Computed values

Calculations on RhO2 on BP(001) with r2SCAN yield a specific interfacial energy of -2.74 J/m^2.
With r2SCAN, we obtain for WB on CdS(0001) a specific interfacial energy of 1.62 J/m^2.
Calculations on a TaSi2/Si(001) Schottky junction, with interfacial Mo with r2SCAN yield a specific interfacial energy of 1.35 J/m^2.
With r2SCAN, we obtain for Ti5Si3 on Si(111), with segregated Ba a specific interfacial energy of 1.09 J/m^2.
Calculations on a Hf3Rh5/AlN(0001) Schottky junction with r2SCAN yield a specific interfacial energy of 2.25 J/m^2.
With r2SCAN, we obtain for RuAl on InP(001) a specific interfacial energy of 0.84 J/m^2.
Calculations on a Pt/InGaAs2(110) Schottky junction with r2SCAN yield a specific interfacial energy of -0.56 J/m^2.
With r2SCAN, we obtain for a MgIn/4H-SiC(0001) Schottky junction a specific interfacial energy of 1.47 J/m^2.